Q: What does HSE give for KTl (Cmce)?
A: The calculated least direct gap is 0.48 eV, the calculated band gap with spin-orbit coupling is 0.29 eV and the calculated least direct gap with spin-orbit coupling is 0.29 eV.

Q: What does r²SCAN give for YMgCo intermetallic (Cmcm, no. 63)?
A: The mean field temperature is 1410 K, the Curie Weiss temperature is 1190 K, the magnon bandwidth is 1550 meV and the fastest magnon speed is 95 km/s.

Task: estimate the r2SCAN+U result for the (0001) surface of thallium manganese fluoride (Tl₂Mn₃F₈) (R-3m, no. 166).
Answer: surface ionization energy 4.9 eV

Task: estimate the HSE result for the (11-20) surface of vanadium molybdenum carbide (VMo₂C₂) (R-3m, no. 166) (8.9 Å thick).
Answer: density of states within about 0.2 eV of the Fermi level 0.437 states/eV per atom

Task: estimate the GGA-PBEsol result for platinum (Pt) (under uniaxial strain of +3% in the [001] direction, other dimensions fixed).
Answer: resistivity times mean free path, ρλ (in the basal plane) 3.517 10⁻¹⁶ Ω m², resistivity times mean free path, ρλ (along c) 3.603 10⁻¹⁶ Ω m², energy relative to the unstrained cell 14.75 meV/atom and uniaxial stress, positive in tension 9.970 GPa

Task: estimate the r²SCAN result for Y₂CaSi₂S₈ (Cc, no. 9).
Answer: energy above hull 4 meV/atom, cohesive energy 5.00 eV/atom and density 3.02 g/cm³

Q: What does r²SCAN give for scandium molybdenum silicide (Sc₂Mo₃Si₄) (Pnma, no. 62)?
A: The resistivity times mean free path along worst axis is 136 ×10⁻¹⁶ Ω m².

Task: estimate the r²SCAN result for magnesium selenide (MgSe₂) (Pnnm, no. 58).
Answer: shear modulus 28 GPa and Young's modulus 71 GPa